First-principles data

| Compound | Symmetry | Method | Net magnetic moment [μB/formula unit] |
|---|---|---|---|
| triclinic Cr3VS4 | P-1, no. 2 | r2SCAN meta-GGA | 0.00 |